First-principles data

PBEsol+DMFT predicts that tetragonal Cu5Co in P4/mmm has an electronic heat capacity coefficient γ of 31.380 mJ/(mol K²).

PBEsol+DMFT gives tetragonal MoSiGe in I4mm an electronic heat capacity coefficient γ of 0.609 mJ/(mol K²).

PBEsol+DMFT gives tetragonal NbTi2CN2 in I4mm an electronic heat capacity coefficient γ of 5.106 mJ/(mol K²).

PBEsol+DMFT gives tetragonal RhPt2Ni in P4/mmm an electronic heat capacity coefficient γ of 32.068 mJ/(mol K²).

PBEsol+DMFT gives tetragonal Al3Fe2Ca in P4/mmm (shear strain of +1.12% between the [110] and [001] directions) an electronic heat capacity coefficient γ of 64.56 mJ/(mol K²).

PBEsol+DMFT gives a (010) slab of Ir2Ta (about 12 Å thick, with cobalt in place of the outermost iridium) an electronic heat capacity coefficient γ of 8.520 mJ/(mol K²).

PBEsol+DMFT predicts that monoclinic Ti4C2SnPb in P2/m has an electronic heat capacity coefficient γ of 14.280 mJ/(mol K²).

PBEsol+DMFT gives tetragonal ZnPdSrAsSb in P4/nmm an electronic heat capacity coefficient γ of 5.715 mJ/(mol K²).

PBEsol+DMFT predicts that Sc6Ru3Pd2 in Immm has an electronic heat capacity coefficient γ of 13.30 mJ/(mol K²).

PBEsol+DMFT gives tetragonal ZnFe2Si in P4/mmm an electronic heat capacity coefficient γ of 27.044 mJ/(mol K²).

Experiment gives Ti0.6Mo0.4 (alloy, Im-3m) a Sommerfeld coefficient of 6.1 mJ/(mol K²) (quenched, nominal composition, low-temperature specific heat). PBEsol+DMFT predicts that rhombohedral Mo2Ti3 in R-3m has an electronic heat capacity coefficient γ of 18.140 mJ/(mol K²).

PBEsol+DMFT predicts that cubic AlNiFeTi in F-43m (+4.5% equibiaxial strain in (001)) has an electronic heat capacity coefficient γ of 10.952 mJ/(mol K²).

PBEsol+DMFT gives rhombohedral Mn2Ba6N6O in R-3 an electronic heat capacity coefficient γ of 82.58 mJ/(mol K²).

PBEsol+DMFT predicts that NbCrN in P4/nmm (+2% uniaxial strain along [001]) has an electronic heat capacity coefficient γ of 2.832 mJ/(mol K²).

PBEsol+DMFT predicts that monoclinic ZnAgNiLa2 in P21/m has an electronic heat capacity coefficient γ of 9.580 mJ/(mol K²).

PBEsol+DMFT gives a (110)-oriented tetragonal CoRh8 surface in I4/mmm (slab thickness = 11.3 Å) (remark: not the ground state) an electronic heat capacity coefficient γ of 48.519 mJ/(mol K²).

PBEsol+DMFT predicts that cubic Ni7Si in Fm-3m has an electronic heat capacity coefficient γ of 67.928 mJ/(mol K²).

PBEsol+DMFT gives cubic Ru7V in Fm-3m an electronic heat capacity coefficient γ of 20.608 mJ/(mol K²).

PBEsol+DMFT gives a (110)-oriented tetragonal Ni2Zr2GeSb surface in I-42d (slab thickness = 8.4 Å) an electronic heat capacity coefficient γ of 10.194 mJ/(mol K²).

When Nb0.875Ti0.125 (alloy, Im-3m) is measured, the Sommerfeld coefficient is 8.9 mJ/(mol K²). PBEsol+DMFT predicts that TiNb7 in P4/mmm has an electronic heat capacity coefficient γ of 37.688 mJ/(mol K²).

PBEsol+DMFT predicts that monoclinic RuSr3O6 in C2/m has an electronic heat capacity coefficient γ of 63.92 mJ/(mol K²).

PBEsol+DMFT predicts that hexagonal Ni4AuSr in P-6m2 has an electronic heat capacity coefficient γ of 75.66 mJ/(mol K²).

PBEsol+DMFT gives orthorhombic Pd2Ni3Co3 in Pmmm an electronic heat capacity coefficient γ of 250.08 mJ/(mol K²).

PBEsol+DMFT gives hexagonal In2Pd3Ge in P6/mmm an electronic heat capacity coefficient γ of 8.022 mJ/(mol K²).

PBEsol+DMFT predicts that hexagonal GaZnMn4C2 in P-6m2 has an electronic heat capacity coefficient γ of 122.56 mJ/(mol K²).

PBEsol+DMFT gives FeAl in Imma (at 6 GPa) (remark: doubtful: the cells may differ in a second way, such as a distortion that only some of them made, so their differences needn't come from the stated change) an electronic heat capacity coefficient γ of 15.936 mJ/(mol K²).

PBEsol+DMFT gives the (100) surface of WMo2Ge6 in Fmmm (7.0 Å film) an electronic heat capacity coefficient γ of 17.028 mJ/(mol K²).

PBEsol+DMFT gives tetragonal iron digermanide (FeGe2) in P42/mnm an electronic heat capacity coefficient γ of 0.537 mJ/(mol K²).

Experiment gives Co2LaP2 (I4/mmm) at ambient pressure a Sommerfeld coefficient of 19 mJ/(mol K²) (single crystal, C/T vs T^2 plot). PBEsol+DMFT predicts that ThCr2Si2-type Co2LaP2 in I4/mmm (at p = 6 GPa) has an electronic heat capacity coefficient γ of 27.935 mJ/(mol K²).

PBEsol+DMFT gives tetragonal Ni5Co3 in I-4m2 an electronic heat capacity coefficient γ of 173.52 mJ/(mol K²).

PBEsol+DMFT predicts that tetragonal vanadium monoxide (VO) in P4/nmm has an electronic heat capacity coefficient γ of 5.844 mJ/(mol K²).

PBEsol+DMFT gives cubic SnAgPd2 in Fm-3m an electronic heat capacity coefficient γ of 3.268 mJ/(mol K²).